{"compound": "La2BiO5", "space_group": "C2", "method": "r²SCAN", "elastic constant (C11) [GPa]": 186, "elastic constant (C12) [GPa]": 58.7, "elastic constant (C13) [GPa]": 56.8, "elastic constant (C22) [GPa]": 129, "elastic constant (C23) [GPa]": 57.3, "elastic constant (C33) [GPa]": 197}
{"compound": "CaCuF5", "space_group": "C2/c", "method": "r²SCAN", "elastic constant (C46) [GPa]": -12.7}